Computed values

| Formula | Symmetry | Functional | Debye sound velocity [km/s] | Longitudinal sound velocity along the fastest direction [km/s] | Speed of the slowest acoustic mode in its slowest direction [km/s] | Z_ac (polycrystalline) [MRayl] | Cahill minimum thermal conductivity κ_min at 300 K [W/mK] |
|---|---|---|---|---|---|---|---|
| WMoTe2S2 | Pmc2_1, #26 | r2SCAN+rVV10 | 2.27 | 4.87 | 1.57 | 28.3 | 0.56 |